compound; symmetry; method; remark; net magnetic moment per formula unit [μB]
FeMnPt₃Ni; P4mm, No. 99; r2SCAN; not the ground state; 8.93
Li₂(N₃)Cl; C2/m, No. 12; r2SCAN; -; 0.00
Na₂MnV₃O₈; R3, No. 146; PBE; not the ground state; 8.00
CoPdZn₂; I4/mmm, No. 139; r2SCAN; -; 0.00
GaV₂O₄ spinel; Fd3̄m, No. 227; r2SCAN; the magnetic order is undecided; 0.00
LiOsO₃; Pmma, No. 51; r2SCAN; -; 0.00
FePd₃; I4/mmm, No. 139; WC; -; 4.04
Re4TcC3; P-6m2; r2SCAN; -; 0.00
C₄H₁₂Br₄FeAs; F4̄3m, No. 216; DD-RSH-CAM; another spin order may be lower; 5.00
C15 CePt₂; -; B3LYP; -; 1.05
NaEuPS₄; Ama2, No. 40; r2SCAN; the magnetic order is undecided; 7.0
Cu₂CdGeSeS₃; Cm, No. 8; r2SCAN; -; 0.00
TlAgReCl₆; P3̄1c, No. 163; r²SCAN+rVV10; -; 0.00
MnZrF₆; R3̄, No. 148; TASK; other calculations of this phase find no net moment; 5.00
FeRe2O8; C2/m; r2SCAN; the magnetic order is undecided; 4.00
Rh₂HfS₆; P3̄1m, No. 162; r²SCAN+D4; -; 0.00
Cu₂CrGeSe₄; Pmn2₁, No. 31; GAM; another spin order may be lower; 4.0
La₆ZnSi₂; Immm, No. 71; revTPSS; -; 0.00
KLaTe2; R-3m; PBE; -; 0.00
PbPtF₆; R3̄m, No. 166; HSE06; -; 0.00
MnNiZnSn; P4mm, No. 99; PBE; another spin order may be lower; 3.39
Li2Ba5W3O15; P63mc; r²SCAN+rVV10; -; 0.00
PdTiF6; Fm-3m; r2SCAN; -; 0.00
Zn3WN4; Pmn21; r²SCANh; -; 0.00